[DFT (r2SCAN)] YZnGa2Al intermetallic in I-4m2: interband part of Im ε(ω) at a photon energy of 0.5 eV = 63, interband part of Im ε(ω) at a photon energy of 0.75 eV = 49, interband part of Im ε(ω) at a photon energy of 1 eV = 31, interband part of Im ε(ω) at a photon energy of 1.25 eV = 26, interband part of Im ε(ω) at a photon energy of 1.5 eV = 31, interband part of Im ε(ω) at a photon energy of 2 eV = 23
[DFT (r2SCAN)] Ti5CuSb2 in I4/mcm: electric field gradient (EFG) Vzz at copper nuclei = 2.95 ×10²¹ V/m², quadrupole asymmetry parameter for copper = 0.00, Cu NQCC (absolute value) = 15.7 MHz, max. NQR freq. (Cu) = 7.85 MHz, electric field gradient (EFG) Vzz at antimony nuclei = 12.0 ×10²¹ V/m², quadrupole asymmetry parameter for antimony = 0.81
[hybrid DFT (HSE06)] Co2(SO4)3 (cobalt(III) sulfate) in R-3c: high-frequency dielectric constant ε∞ = 3.84, index of refraction (n) = 1.96, linear birefringence = 0.108, reflectance in the transparent region below the gap = 0.105, electronic contribution to the polarizability = 25.3 Å³ per formula unit
[MS-B86bl] Sc2InN3 in P4/nmm, (100) surface, 4.8 Å film (remark: doubtful: it includes the strain energy of another functional's geometry): surface energy σ = 2.52 J m⁻²
[rSCAN] FePt6Hg intermetallic in P4/mmm, lattice fixed to that of FePt6Zn: D(E) averaged from about 0.2 eV below to about 0.2 eV above EF = 0.682 states/eV per atom, spin polarisation near the Fermi level = -0.11 %, largest local spin magnetic moment μ_spin = 3.414 μB
[hybrid DFT (HSE06)] Na2Se2O7 in P-1: computed band-gap energy = 5.19 eV
[rigid-ion Morse (force field)] Ca2SiO4 (dicalcium silicate) in P21/m (remark: doubtful): softest optical mode frequency at q = 0 (negative if unstable) = -65.10 cm^-1
[DFT (r2SCAN)] FeTaBC metallic glass (atomic ratio Fe:Ta:B:C = 69:16:5:10) (remark: a learned potential made the glass; this method failed its lab check): lattice thermal conductivity κL at 300 K = 0.62 W/(m K)
[DFT (r2SCAN)] KNiNpS3 in Cmcm: first-neighbor distance r(Ni–S) = 2.27 angstrom, first-neighbor distance r(Np–S) = 2.70 angstrom, first-neighbor distance r(K–S) = 3.26 angstrom
[DFT (r2SCAN)] CaGaSn in P63/mmc: temperature coefficient of resistance (TCR) at 300 K = 0.35 % per K, specific electrical resistance at 77 K = 8.3 μΩ-cm, 300 K resistivity of a 8 nm line along the most conductive of the three axes = 100 μΩ-cm, current-weighted MFP at 300 K = 24 nm, Drude scattering time τ at 300 K = 39 fs, carrier thermal conductivity at 300 K according to the Wiedemann–Franz law = 16 W/(m K)
[hybrid DFT (HSE06)] potassium terbium fluoride (K3TbF6) in P21/c (remark: 4f levels left out): computed Eg^dir = 8.77 eV
[r2SCAN+SOC] calcium copper oxide (CaCu2O4) in Pmna (remark: The undoped crystal's own electrons and holes change the coefficient by 10 μV/K or more up to 10¹⁹ per cm³ at 900 K, and the second set's often at heavier doping and lower temperature too. Those values, of which some even have their sign reversed, hang on the gap, and on giving electrons and holes the same relaxation time. r2SCAN usually makes a gap too narrow): undoped a-axis Seebeck coefficient at 600 K = -587 uV/K, undoped a-axis Seebeck coefficient at 900 K = -478 uV/K, intrinsic b-axis thermopower at 600 K = 979 uV/K, intrinsic b-axis thermopower at 900 K = 689 uV/K, undoped thermopower at 600 K with ∇T along c = -891 uV/K, undoped thermopower at 900 K with ∇T along c = -542 uV/K
[r2SCAN+rVV10] C12H13BrO3 in P21: elastic constant C11 = 17.2 GPa, elastic constant C12 = 12.6 GPa, elastic constant C13 = 9.7 GPa, elastic constant C22 = 24.2 GPa, elastic constant C23 = 10.9 GPa, elastic constant C33 = 19.2 GPa
[DFT (r2SCAN)] YIr2Ga2 intermetallic in I4/mmm: CIE L* = 80, a* coordinate in CIELAB color space = -2, CIELAB yellow-blue coordinate b* = 4, CIELAB chroma C* = 4
[DFT (r2SCAN)] LuRhAl in Pnma: average Bader volume of Lu = 14.7 Å³, average Bader volume of Rh = 29.8 Å³, average Bader volume of Al = 10.0 Å³
[DFT (r2SCAN)] ScHfCo4 intermetallic in F-43m: scandium 3d density of states at the Fermi energy per eV per scandium atom = 0.54, hafnium 5d density of states at the Fermi energy per eV per hafnium atom = 0.61, cobalt 3d density of states at the Fermi energy per eV per cobalt atom = 0.88
[DFT (r2SCAN)] barium strontium fluoride (BaSr2F8) in Cm: Sr NQCC (absolute value) = 35.4 MHz, max. NQR freq. (Sr) = 5.84 MHz
[DFT (r2SCAN)] magnesium indium tantalum oxide (Mg2InTaO6) in R3, (11-20) face, terminated by O over 2 O, from the bulk band edges: surface ionization potential (IP) = 7.26 eV
[DFT (r2SCAN)] Fe3Ni intermetallic in R-3m: spontaneous magnetization = 2.29 T, spin polarisation P(EF) = -49 %
[hybrid DFT (HSE06)] nickel copper antimonide (NiCuSb2) in P-3m1: softest optical mode frequency at q = 0 (negative if unstable) = 110.3 cm^-1
[DFT (r2SCAN)] ZrRhIn2 intermetallic in Cmcm (remark: metallic, and in good metals electrons carry most of the heat): ratio of bulk modulus to shear modulus = 2.47, longitudinal acoustic velocity = 4.39 km s⁻¹, transverse acoustic velocity = 2.25 km s⁻¹, mean sound speed = 2.52 km s⁻¹, Debye temperature (ΘD) = 276 K, minimum lattice thermal conductivity κ_min = 0.67 W/(m K)
[r2SCAN+U] CaCu3Ni4O12 in Im-3: compression modulus = 192 GPa
[DFT (r2SCAN)] samarium cadmium germanide (Sm2CdGe2) in P4/mbm: bare plasma frequency ωpl = 2.79 eV, rms band velocity at the Fermi level = 4.68 ×10⁵ m/s, electrical resistivity times electron MFP = 31.5 ×10⁻¹⁶ Ω m², minimum plasma frequency = 2.49 eV, maximum Drude plasma frequency = 3.31 eV, electrical resistivity times electron mean free path (ρ·λ) for transport along the best axis = 20.9 ×10⁻¹⁶ Ω m²
[hybrid DFT (HSE06)] a-SiN1.333, indium-on-silicon substitution (In_Si), average over sites (remark: this method failed its lab check in oxides; a learned potential made the glass; the carrier often lies away from the defect): (0/-1) thermodynamic transition level above the valence band edge = 0.80 eV, (0/-1) thermodynamic transition level below the conduction band edge = 3.41 eV, (-1/-2) thermodynamic transition level above the valence band edge = 3.43 eV, (-1/-2) thermodynamic transition level below the conduction band edge = 0.78 eV, (-2/-3) thermodynamic transition level above the valence band edge = 3.42 eV, (-2/-3) thermodynamic transition level below the conduction band edge = 0.79 eV